First-principles data

compound & space group & theory & remark & result \\
\hline
VRhIrZn & F$\bar{4}$3m & DFT (r2SCAN) & - & free-carrier plasma energy without interband screening 2.84 eV; energy of the lowest-lying plasmon 15.16 eV; solar absorptance α$_s$ (opaque) 42 %; luminous transmittance T$_{lum}$ for a 10 nm thin film 13 %; absorptive part ε$_2$ of the interband dielectric function averaged from 800 to 2500 nm 31 \\
La$_{0.54}$Hf$_{0.46}$O$_{1.73}$ glass & - & r2SCAN+rVV10 & a learned potential made the glass & dielectric constant (electronic part) 4.22; total static dielectric constant 23.5 \\